{"formula": "tetragonal MnPt7", "sg": "I4/mmm", "xc": "r2SCAN-L", "unit cell volume [Å³]": 248.4, "number of formula units Z": 2, "volume per atom [Å³]": 15.53}